crystal & symmetry & system & method & result \\
\hline
SrSn8 & I4/mmm & - & r²SCAN & bare conduction-electron plasma energy E$_p$ 5.57 eV; minimum unscreened plasma energy over polarizations 5.03 eV; lowest plasmon energy ħω_pl 12.86 eV; plasmonic figure of merit −ε′/ε″ at 633 nm 0.64; fraction of incident sunlight absorbed by an opaque specimen 22 %; T$_{lum}$ (film thickness 10 nm) 10 % \\
MoPO4 & Cmcm & - & r2SCAN+U & formation energy relative to the convex hull 0.0 meV/atom; theoretical density 4.46 g/cc \\
monoclinic LaPO$_4$ & - & - & r2SCAN+D3 & optical permittivity ε$_{opt}$ 3.36 \\
Sc$_3$Zn$_4$Ge$_4$ & C2/m & - & r²SCAN & small-sphere absorption in water over the 400–700 nm range 11 μm²/μm³; small-sphere absorption in water over the 700–1350 nm range 4.6 μm²/μm³ \\
SrAl$_4$S$_7$ & Pmn2$_1$ & - & r²SCAN & mean atomic volume 23.1 Å³ per atom \\
CaZn10Ga2 & Fmmm & - & r²SCAN & reflectivity (450 nm) 77 %; reflectivity (550 nm) 78 %; reflectivity (633 nm) 77 %; reflectivity (650 nm) 77 % \\
Cs$_3$NaMoWO$_8$ & P3m1 & +0.5% biaxial strain in the (0001) plane & PET-MAD-S 1.6 (machine-learned potential) & E$_{strained}$ − E$_{unstrained}$ 0.212 meV/atom; average in-plane stress (tensile positive) 0.330 GPa \\
Ta$_6$SeS & P4mm & - & r2SCAN+D4 & exfoliation energy 28.1 meV/Å^2; E$_{exf}$ (no vdW term) 10.6 meV/Å^2 \\
K$_4$NaCuAs$_2$ & P6$_3$/mmc & - & r2SCAN+rVV10 & in-plane electron effective mass m*$_{ab}$ 0.30 m₀; m$_e$*[001] 0.21 m₀ \\
cubic LaS (100) on tetragonal MgSiAs$_2$ (001) & - & - & r2SCAN+rVV10 & minimum distance across the interface d$_{min}$ 2.90 angstrom; interfacial dipole -3.29 eV \\
SnO & Pmn2$_1$ & electron carriers & r2SCAN with spin–orbit coupling & (PF/τ)_max (300 K, abs(S) ≥ 100 μV/K) 3.7 ×10¹⁰ W/(m K² s); (PF/τ)_max (600 K, abs(S) ≥ 100 μV/K) 26 ×10¹⁰ W/(m K² s) \\
YAgGa & P-6m2 & - & r²SCAN & Drude plasma frequency 3.52 eV; rms electron group velocity at E$_F$ 5.57 ×10⁵ m/s; product of electrical resistivity ρ and carrier mean free path λ 23.6 ×10⁻¹⁶ Ω m²; lowest Drude plasma frequency 3.33 eV; ω$_p$,max 3.87 eV; resistivity–mean free path product along the best axis 16.9 ×10⁻¹⁶ Ω m² \\